DFT results

1. monoclinic VCrO4 (space group C2/m): r2SCAN+U 46 component of the elastic stiffness tensor in Voigt notation -0.9 GPa
2. orthorhombic Mg2OSe (space group Pmmn), Tm_{Mg} defect, site 2a: 0.25 0.25 0.17: r2SCAN with HSE06 band edges (remark: further charges may be stable) N_unpaired (excluding 4f, q = +1) 0.00, N_unpaired (excluding 4f, q = 0) 1
3. cubic BiY3O6 (space group Ia-3): r2SCAN meta-GGA atomic volume 15.5 Å³/atom
4. monoclinic AuAgS2 (space group C2/m), +1% axial strain in the [100] direction: PBEsol+D3 theoretical bandgap energy 0.00 eV
5. orthorhombic MoAu2PtO6 (space group Cmmm): r2SCAN meta-GGA formation energy from the elements -0.77 eV/atom
6. a-SiO₂–La₂O₃ (96.4 mol% SiO₂, 3.6 mol% La₂O₃): r2SCAN+rVV10 (remark: a learned potential made the glass; the cells have voids) harmonic heat capacity at 500 K 0.867 kJ/(kg K), harmonic heat capacity at 600 K 0.924 kJ/(kg K)
7. K4GeO4 (space group P21/c): r2SCAN meta-GGA 46 component of the elastic stiffness tensor in Voigt notation -3.5 GPa
8. trigonal BiLiRbF6 (space group P-31c): r2SCAN meta-GGA per-atom electron population of the occupied F(2p) states 5.6, occupied F 2p band center relative to the valence band maximum -3.34 eV
9. ZnCoTi(PO4)3 (space group R3c): r2SCAN+U minimum P–O interatomic distance 1.51 Å, minimum Ti–O interatomic distance 1.87 Å, minimum Co–O interatomic distance 1.90 Å, minimum Zn–O interatomic distance 2.11 Å
10. hexagonal CaSrAs2 (space group P-62m): r2SCAN+rVV10 (remark: without LO-TO splitting) ω_max(Γ) 240 cm⁻¹
11. tetragonal ZrMg5Y4 (space group P4/mmm): r2SCAN meta-GGA per-atom electron population of the occupied Y(4d) states 2.5, occupied Y 4d band center relative to the Fermi level -1.10 eV, per-atom electron population of the occupied Zr(4d) states 3.4, occupied Zr 4d band center relative to the Fermi level -1.19 eV
12. tetragonal PtNi2Sc2 (space group P4/mbm): r2SCAN meta-GGA interband imaginary permittivity ε″ at 0.5 eV 82, interband imaginary permittivity ε″ at 0.75 eV 40, interband imaginary permittivity ε″ at 1 eV 34, interband imaginary permittivity ε″ at 1.25 eV 31, interband imaginary permittivity ε″ at 1.5 eV 29, interband imaginary permittivity ε″ at 2 eV 21
13. trigonal Pd2ZrP2 (space group P-3m1): r2SCAN meta-GGA interband imaginary permittivity ε″ at 3 eV 13, interband imaginary permittivity ε″ at 5 eV 7.2
14. monoclinic Li2KCs2I5 (space group C2/m): diffusion Monte Carlo on cohesion (with LDA's fixed nodes, against r2SCAN) DMC correction to the cohesive energy 0.14 eV/atom
15. hexagonal AlZnMn4C2 (space group P-6m2): r2SCAN meta-GGA atomic volume 11.4 Å³/atom
16. triclinic VSrF6 (space group P-1): r2SCAN+U formation energy from the elements -3.52 eV/atom
17. orthorhombic RbH3FPO4 (space group Pna21): r2SCAN meta-GGA K_0 26 GPa
18. tetragonal VTa9O25 (space group I-4), N_{O} defect, 8g (0.06, 0.43, 0.49), in the defect's most favourable growth limit: r2SCAN with HSE06 band edges (remark: further charges may be stable) defect formation energy at the valence band maximum (q = +3) -2.34 eV, defect formation energy at the valence band maximum (q = +2) -0.41 eV, defect formation energy at the valence band maximum (q = +1) 1.83 eV, defect formation energy at the valence band maximum (q = 0) 3.45 eV, defect formation energy at the valence band maximum (q = -1) 5.20 eV
19. rhombohedral Bi2GeSe4 (space group R-3m), Vac_{Bi} defect: r2SCAN+rVV10 with HSE06 band edges (remark: further charges may be stable) no-phonon line energy for electron trapping by the defect in charge state +3 0.61 eV, Franck–Condon shift for electron capture at charge +3 0.69 eV, ⟨ħω⟩ (e⁻ capture, initial q = +3) 13 meV, HR factor S, lower limit (e⁻ capture, charge state +3) 53.2, classical nonradiative multiphonon (NMP) barrier for electron capture in charge state +3 0.00 eV
20. Cr2Te2Se (space group R-3m): r2SCAN+rVV10 conduction-band effective mass 1.10 m0
21. BaCu2O3 (space group Cmmm): r2SCAN meta-GGA specific heat c_v at 298 K 0.404 kJ/(kg K)
22. tetragonal In3S4 (space group I41/amd), Fe_{In} defect (4-fold site), 1 of 12 replaced: DFT-LDA (remark: doubtful: it includes the strain energy of another functional's geometry) energy of substitution 0.23 eV
23. tetragonal AlGa4Pd3Ca2 (space group P-4m2): r2SCAN meta-GGA K_0 87 GPa
24. tetragonal Zr2YLa (space group P4mm): r2SCAN meta-GGA ρλ product along the least favorable axis 21.8 ×10⁻¹⁶ Ω m²